Simulation summary

Task: estimate the G0W0 from r²SCAN result for cubic GaN.
Answer: p-type Fermi surface complexity factor Nv*K* from G0W0 3.9, G₀W₀ quasiparticle hole mass in the direction of smallest mass 0.94 m0, maximum directional hole effective mass (G₀W₀) 0.94 m0, assured hole Fermi-surface complexity factor Nv*K* at the G₀W₀ level 3.9 and assured G0W0 hole DOS effective mass 2.33 m0